DFT results

## PbSnTe₂ in R3m, rhombohedral, uniaxial strain ∥ [11̄00]: -2.4%
HISS results
computed minimum direct band gap: 1.427 eV
strain energy per atom: 2.482 meV/atom
applied uniaxial stress (σ > 0 for tension): -0.939 GPa